Compound  Symmetry  Case  Theory  Result
SrInGe  C2/m  -  DFT (r2SCAN)  absorption of a small sphere in water (400 to 700 nm) 10 μm²/μm³; absorption of a small sphere in water (700 to 1350 nm) 3.4 μm²/μm³
Cs$_3$K(TeO$_3$)$_2$  P$\bar{3}$m1  -  r2SCAN+rVV10  field gradient Vzz (K) -0.97 ×10²¹ V/m²; field gradient's asymmetry (K) 0.00; quadrupole coupling size (K) 1.41 MHz; highest NQR line (K) 0.705 MHz; field gradient Vzz (Te) -37.0 ×10²¹ V/m²; field gradient's asymmetry (Te) 0.00
Sr$_6$CaSn(BO$_3$)$_6$  R$\bar{3}$  at 300 K  DFT (r2SCAN)  lattice thermal conductivity 1.7 W/(m K); isotopically pure lattice thermal conductivity 1.7 W/(m K); lattice thermal conductivity in 100 nm grains 1.4 W/(m K); lattice thermal diffusivity 0.75 mm²/s; isochoric heat capacity 2.25 MJ/(m³ K); heat capacity weighted anharmonic linewidth percent of frequency 3.1
BN  F$\bar{4}$3m  migration of the tantalum interstitial, zinc-blende, 2+ charge state, unpaired electrons: 1  hybrid DFT (HSE06)  migration barrier (in all three dimensions) 2.32 eV
CaHCl$_3$  P2$_1$/c  -  r2SCAN+rVV10  hole mass (at 5° from the normal to the ab plane) 2.2 m_e; hole mass (along b) 3.5 m_e; hole mass (at 5° from a) 5.2 m_e
Ti$_5$MnRh$_4$  P4/mmm  -  hybrid DFT (HSE06)  energy of formation -0.71 eV per atom
C$_{12}$H$_{12}$N$_2$Te$_2$  P$\bar{1}$  at 8 GPa  TASK  calculated smallest direct gap 1.552 eV
CuIrTaO6  P42nm  -  hybrid DFT (HSE06)  sizes of the largest moments within atomic spheres (Ir) 0.81 μB; sizes of the largest moments within atomic spheres (Cu) 0.79 μB; sizes of the largest moments within atomic spheres (O) 0.22 μB
cubic ScPt (110) covered by tetragonal Sn (100)  -  -  r2SCAN+rVV10  work of separation 1.81 J/m²; shortest distance across 2.69 Å; contact potential 0.47 eV
Ba$_2$LaAg$_2$TaO$_8$  P4/mmm  -  DFT (r2SCAN)  interband ε2 (3 eV) 0.60; interband ε2 (5 eV) 2.3
Rb$_3$Na$_3$CrBr$_8$  C2/m  -  r2SCAN+U+rVV10  electron mass (along b) 2.5 m_e; electron mass (along c) 10 m_e
C$_4$H$_5$ClN$_2$O$_4$  P2$_1$/c  -  r2SCAN+rVV10  hole mass (at 10° from the normal to the ab plane) 12 m_e; hole mass (along b) 21 m_e